DFT results

| Crystal | Symmetry | Theory | Density of states within about 0.4 eV of the Fermi level [states/eV per atom] | Spin polarisation near the Fermi level [%] | Largest spin moment on one atom [μB] |
|---|---|---|---|---|---|
| Hf3CrCo8 | R3m, #160 | r2SCAN+rVV10 | 0.880 | -39.65 | 3.350 |